Simulation summary

[PET-MAD-S 1.6 (machine-learned potential)] trigonal Al6P2As3Sb (P3m1, No. 156): unit cell volume (Z = 1) = 277.5 Å³, volume per atom = 23.13 Å³
[LDA] rhombohedral AgAuSSe (R3m, No. 160): unit cell volume (hexagonal axes, Z = 3) = 271.2 Å³